Computed values

Q: What does r2SCAN+U give for triclinic SrEuNbVO6 (P1, no. 1)?
A: The hull distance is 4 meV per atom, the DOS(E_F) is 0.42 per eV per atom, the γ_bare is 9.9 mJ/(mol K²) and the theoretical density is 6.43 g/cc.

Task: estimate the r²SCAN result for monoclinic lithium gadolinium iridium oxide LiGd2IrO6 (P21/c, no. 14).
Answer: hull distance 0.0 meV per atom, cohesion energy 5.92 eV atom⁻¹, DOS(E_F) 0.07 per eV per atom, γ_bare 1.6 mJ/(mol K²), theoretical density 8.75 g/cc and formation energy with SOC -2.558 eV atom⁻¹

Q: What does r2SCAN+U+rVV10 give for Hg2In3TiCl6 (C2/m)?
A: The hull distance is 75 meV per atom, the DOS(E_F) is 0.005 per eV per atom, the γ_bare is 0.14 mJ/(mol K²), the theoretical density is 4.82 g/cc and the formation energy with SOC is -1.037 eV atom⁻¹.

Task: estimate the r²SCAN result for Sr2RhAg (P21/m).
Answer: hull distance 28 meV per atom, cohesion energy 3.21 eV atom⁻¹, DOS(E_F) 0.32 per eV per atom, γ_bare 3.00 mJ/(mol K²) and theoretical density 5.72 g/cc

Task: estimate the r2SCAN+rVV10 result for monoclinic thallium protactinium uranium selenide Tl3PaU2Se6 (C2/m, no. 12).
Answer: hull distance 57 meV per atom, cohesion energy 4.68 eV atom⁻¹, DOS(E_F) 0.28 per eV per atom, γ_bare 8.0 mJ/(mol K²), theoretical density 8.52 g/cc and formation energy with SOC -1.122 eV atom⁻¹

Q: What does r²SCAN give for rhombohedral Y-Ti-Fe compound Y3TiFe8 (R3m, no. 160)?
A: The hull distance is 47 meV per atom, the cohesion energy is 4.55 eV atom⁻¹, the DOS(E_F) is 0.47 per eV per atom, the γ_bare is 13.4 mJ/(mol K²) and the theoretical density is 6.66 g/cc.

Q: What does r2SCAN+rVV10 give for BaCuSnSe3 (P21/m)?
A: The hull distance is 75 meV per atom, the cohesion energy is 3.99 eV atom⁻¹, the DOS(E_F) is 0.50 per eV per atom, the γ_bare is 7.08 mJ/(mol K²), the theoretical density is 5.80 g/cc and the formation energy with SOC is -0.993 eV atom⁻¹.

Q: What does r2SCAN+U give for Cs2V3MoF12 (R-3m)?
A: The hull distance is 0.0 meV per atom, the DOS(E_F) is 0.11 per eV per atom, the γ_bare is 4.7 mJ/(mol K²) and the theoretical density is 4.11 g/cc.

Task: estimate the r²SCAN result for tetragonal lanthanum yttrium aluminum carbide LaY2AlC (P4/mmm, no. 123).
Answer: hull distance 56 meV per atom, cohesion energy 5.08 eV atom⁻¹, DOS(E_F) 0.29 per eV per atom, γ_bare 3.45 mJ/(mol K²) and theoretical density 4.70 g/cc

Q: What does r²SCAN give for orthorhombic dimolybdenum carbide (Mo2C)?
A: The hull distance is 0.0 meV per atom, the cohesion energy is 6.42 eV atom⁻¹, the DOS(E_F) is 0.51 per eV per atom, the γ_bare is 3.63 mJ/(mol K²) and the theoretical density is 9.09 g/cc.
Measurements on it find a Sommerfeld coefficient of 6.81 mJ/(mol K²) (alpha-Mo2C, orthorhombic, polycrystal, nominal composition Mo0.65C0.35, calorimetry) and a density of 8.9 g/cm³ (α). Measurements on Mo2C (β, hexagonal, P63/mmc) find a cohesive energy of 7.18 eV per atom (atomization energy from thermochemical data at 298 K).

Task: estimate the r²SCAN result for orthorhombic Sr-Y-Rh-Zn compound SrYRh2Zn (Imm2, no. 44).
Answer: hull distance 63 meV per atom, cohesion energy 4.20 eV atom⁻¹, DOS(E_F) 0.43 per eV per atom, γ_bare 5.10 mJ/(mol K²) and theoretical density 7.09 g/cc

Task: estimate the r²SCAN result for Sr2Ir4Sn3Sb (P-4m2).
Answer: hull distance 31 meV per atom, cohesion energy 4.98 eV atom⁻¹, DOS(E_F) 0.47 per eV per atom, γ_bare 11.2 mJ/(mol K²), theoretical density 10.62 g/cc and formation energy with SOC -0.515 eV atom⁻¹

Q: What does r²SCAN give for Pd5AuZn6 (Cmmm)?
A: The hull distance is 4 meV per atom, the cohesion energy is 3.26 eV atom⁻¹, the DOS(E_F) is 0.23 per eV per atom, the γ_bare is 6.5 mJ/(mol K²), the theoretical density is 10.93 g/cc and the formation energy with SOC is -0.531 eV atom⁻¹.

Task: estimate the r²SCAN result for trigonal Ca-Mg-Cu compound Ca2MgCu6 (P-3m1, no. 164).
Answer: hull distance 116 meV per atom, cohesion energy 3.25 eV atom⁻¹, DOS(E_F) 0.47 per eV per atom, γ_bare 10.08 mJ/(mol K²) and theoretical density 5.22 g/cc

Task: estimate the r2SCAN+U result for trigonal potassium copper iron fluoride K3Cu2FeF9 (P-3m1, no. 164).
Answer: hull distance 34 meV per atom, DOS(E_F) 0.51 per eV per atom, γ_bare 18.0 mJ/(mol K²) and theoretical density 3.91 g/cc

Task: estimate the r²SCAN result for orthorhombic platinum gallium germanide Pt2GaGe (Pmmn, no. 59).
Answer: hull distance 33 meV per atom, cohesion energy 5.10 eV atom⁻¹, DOS(E_F) 0.33 per eV per atom, γ_bare 3.08 mJ/(mol K²), theoretical density 13 g/cc and formation energy with SOC -0.549 eV atom⁻¹

Task: estimate the r²SCAN result for tetragonal terbium cobalt silicide TbCoSi3 (I4mm, no. 107).
Answer: hull distance 0.0 meV per atom, DOS(E_F) 0.29 per eV per atom, γ_bare 3.45 mJ/(mol K²) and theoretical density 6.48 g/cc

Q: What does r²SCAN give for tetragonal Er-Co-Ga compound ErCoGa5 (P4/mmm, no. 123)?
A: The hull distance is 0.0 meV per atom, the DOS(E_F) is 0.25 per eV per atom, the γ_bare is 4.13 mJ/(mol K²) and the theoretical density is 8.19 g/cc.

Task: estimate the r2SCAN+rVV10 result for cubic mercury vanadium telluride HgV4Te8 (F-43m, no. 216).
Answer: hull distance 51 meV per atom, cohesion energy 3.57 eV atom⁻¹, DOS(E_F) 0.30 per eV per atom, γ_bare 9.4 mJ/(mol K²), theoretical density 6.81 g/cc and formation energy with SOC -0.456 eV atom⁻¹

Task: estimate the r²SCAN result for tetragonal Ca-Au-Ga compound CaAu2Ga2 (P4/nmm, no. 129).
Answer: hull distance 0.0 meV per atom, cohesion energy 3.53 eV atom⁻¹, DOS(E_F) 0.36 per eV per atom, γ_bare 4.30 mJ/(mol K²), theoretical density 9.40 g/cc and formation energy with SOC -0.626 eV atom⁻¹

Task: estimate the r2SCAN+rVV10 result for monoclinic Ag3BrCl3 (P21/m, no. 11).
Answer: hull distance 12 meV per atom, cohesion energy 2.72 eV atom⁻¹, DOS(E_F) 0.57 per eV per atom, γ_bare 9.38 mJ/(mol K²) and theoretical density 5.33 g/cc

Q: What does r²SCAN give for orthorhombic Sr-Mg-Pt-Zn compound SrMgPtZn2 (Imm2, no. 44)?
A: The hull distance is 47 meV per atom, the cohesion energy is 2.95 eV atom⁻¹, the DOS(E_F) is 0.41 per eV per atom, the γ_bare is 4.90 mJ/(mol K²), the theoretical density is 6.87 g/cc and the formation energy with SOC is -0.505 eV atom⁻¹.

Task: estimate the r²SCAN result for VFe4Ir (C2/m).
Answer: hull distance 32 meV per atom, cohesion energy 5.25 eV atom⁻¹, DOS(E_F) 0.56 per eV per atom, γ_bare 7.92 mJ/(mol K²), theoretical density 10.26 g/cc and formation energy with SOC -0.178 eV atom⁻¹

Task: estimate the r²SCAN result for monoclinic lanthanum platinum antimonide LaPt2Sb2 (P21/m, no. 11).
Answer: hull distance 8 meV per atom, cohesion energy 5.07 eV atom⁻¹, DOS(E_F) 0.35 per eV per atom, γ_bare 4.05 mJ/(mol K²), theoretical density 11.15 g/cc and formation energy with SOC -0.965 eV atom⁻¹

Q: What does r2SCAN+rVV10 give for trigonal cesium potassium gold telluride CsKAu2Te2 (P-3m1, no. 164)?
A: The hull distance is 12 meV per atom, the cohesion energy is 3.14 eV atom⁻¹, the DOS(E_F) is 0.019 per eV per atom, the γ_bare is 0.30 mJ/(mol K²), the theoretical density is 6.89 g/cc and the formation energy with SOC is -0.735 eV atom⁻¹.

Q: What does r²SCAN give for La2BC2 (I4/mmm)?
A: The hull distance is 0.0 meV per atom, the cohesion energy is 6.29 eV atom⁻¹, the DOS(E_F) is 0.28 per eV per atom, the γ_bare is 3.30 mJ/(mol K²) and the theoretical density is 5.98 g/cc.

Q: What does r²SCAN give for orthorhombic magnesium rhodium silicide MgRhSi (Pnma, no. 62)?
A: The hull distance is 0.0 meV per atom, the cohesion energy is 4.69 eV atom⁻¹, the DOS(E_F) is 0.37 per eV per atom, the γ_bare is 2.58 mJ/(mol K²) and the theoretical density is 5.62 g/cc.

Q: What does r²SCAN give for LaY2P3 (Immm)?
A: The hull distance is 27 meV per atom, the cohesion energy is 5.55 eV atom⁻¹, the DOS(E_F) is 0.06 per eV per atom, the γ_bare is 0.78 mJ/(mol K²) and the theoretical density is 4.60 g/cc.

Q: What does r²SCAN give for tetragonal lanthanum palladium germanide La8PdGe5 (I-4, no. 82)?
A: The hull distance is 31 meV per atom, the cohesion energy is 4.83 eV atom⁻¹, the DOS(E_F) is 0.34 per eV per atom, the γ_bare is 11.3 mJ/(mol K²) and the theoretical density is 6.40 g/cc.

Q: What does r²SCAN give for α-TiO (C2/m)?
A: The hull distance is 55 meV per atom, the cohesion energy is 6.51 eV atom⁻¹, the DOS(E_F) is 0.12 per eV per atom, the γ_bare is 0.56 mJ/(mol K²) and the theoretical density is 4.95 g/cc.
In experiments on TiO (C2/m), the density is 4.93 g/cm³ (α, monoclinic, theoretical density). In experiments on TiO (phase not stated), the cohesive energy is 6.44 eV per atom.

Task: estimate the r²SCAN result for cubic Au-Cu-Ga compound Au2CuGa (Fm-3m, no. 225).
Answer: hull distance 55 meV per atom, cohesion energy 3.48 eV atom⁻¹, DOS(E_F) 0.27 per eV per atom, γ_bare 2.48 mJ/(mol K²), theoretical density 14.22 g/cc and formation energy with SOC -0.090 eV atom⁻¹

Task: estimate the r²SCAN result for rhombohedral Li-Sc-Mg-Hg compound LiSc2MgHg4 (R-3m, no. 166).
Answer: hull distance 0.0 meV per atom, cohesion energy 2.09 eV atom⁻¹, DOS(E_F) 0.36 per eV per atom, γ_bare 6.80 mJ/(mol K²), theoretical density 9.57 g/cc and formation energy with SOC -0.508 eV atom⁻¹